[CHGNet 0.3.0 (machine-learned potential)] Be12Pt [I4/mmm]: unit cell volume = 219.1 Å³, number of formula units Z = 2
[PBEsol] AsB3NP [Cm]: unit cell volume (Z = 4) = 247.4 Å³, volume per atom = 10.31 Å³
[r2SCAN+D4] Rh2TiTe6 [P-3m1]: unit cell volume (9 atoms) = 228.9 Å³, volume per atom = 25.43 Å³
[PBE] AlLi2Si [F-43m]: unit cell volume (16 atoms) = 242.2 Å³
[r2SCAN+D3(BJ)-ATM] cubic AlF3: unit cell volume = 46.31 Å³, number of formula units Z = 1
[PET-MAD-S 1.6 (machine-learned potential)] SnZr2 [I4/mcm]: unit cell volume = 275.6 Å³, number of atoms in the cell = 12
[PBEsol] Ca2N2Zn [I4/mmm]: unit cell volume = 156.1 Å³, number of formula units Z = 2
[vdW-DF-cx] Cr6GaP [Pm-3]: unit cell volume = 90.90 Å³, number of atoms in the cell = 8
[r2SCAN+U+rVV10] ClFeMoO4 [P4/nmm]: unit cell volume = 226.1 Å³, number of formula units Z = 2
[vdW-DF2] B2 CoFe [Pm-3m]: unit cell volume (Z = 1) = 24.32 Å³, volume per atom = 12.16 Å³
[r2SCAN+rVV10] I8PaRb2 [C2/m]: unit cell volume = 1138 Å³, number of formula units Z = 2, volume per atom = 51.74 Å³
[r2SCAN] AgFeInPd [F-43m]: unit cell volume = 262.4 Å³, number of formula units Z = 4
[SG4] Se2Sr2Te [I4/mmm]: unit cell volume = 296.2 Å³, number of atoms in the cell = 10
[LDA] Ba3InN [Pm-3m]: unit cell volume = 160.7 Å³, number of atoms in the cell = 5
[r2SCAN] CaMnPdGe2 [I-4m2]: unit cell volume = 185.7 Å³, number of atoms in the cell = 10
[PET-MAD-S 1.6+D3(BJ) (machine-learned potential)] IrTeI [P3m1]: unit cell volume (Z = 1) = 82.26 Å³
[SevenNet-0 (machine-learned potential)] NiPdSi2Zr [I-4m2]: unit cell volume (Z = 2) = 149.6 Å³
[r2SCAN] F4Nb3O8Ta [Pmm2]: unit cell volume = 243.5 Å³, number of formula units Z = 1, volume per atom = 15.22 Å³
[r2SCAN+rVV10] CuPuGeTe3 [P21/m]: unit cell volume (Z = 2) = 327.4 Å³
[PBEsol] AuPd [Pmmn]: unit cell volume (4 atoms) = 62.98 Å³
[PET-OMAD-S (machine-learned potential)] CNTi2W2 [I-4m2]: unit cell volume = 146.0 Å³, number of atoms in the cell = 12
[SevenNet-0 (machine-learned potential)] As2CuY [P4/nmm]: unit cell volume (Z = 2) = 151.9 Å³
[WC] BaF6NiSr [P3m1]: unit cell volume = 119.9 Å³, number of formula units Z = 1
[SevenNet-l3i5+D3(BJ) (machine-learned potential)] OTl2 [R-3m]: unit cell volume (hexagonal axes) = 416.0 Å³, number of formula units Z = 6, volume per atom = 23.11 Å³